Formula  Symmetry  System  Method  Mean sizes of spin moments in atomic spheres (Ni) [μB]
Sr0.969Ni0.031O  Fm-3m  random alloy  DFT-r2SCAN  1.52